majindeite (Mg2Mo3O8), molybdenum-on-magnesium antisite defect (MoMg), site 2b at 1/3 2/3 0.39
functional: r2SCAN with HSE06 band edges
remark: further charges may be stable
(3+/2+) thermodynamic transition level above the valence band edge: 0.42 eV
(3+/2+) thermodynamic transition level below the conduction band edge: 1.48 eV
(2+/+) thermodynamic transition level above the valence band edge: 0.70 eV
(2+/+) thermodynamic transition level below the conduction band edge: 1.20 eV
(+/0) thermodynamic transition level above the valence band edge: 1.77 eV
(+/0) thermodynamic transition level below the conduction band edge: 0.13 eV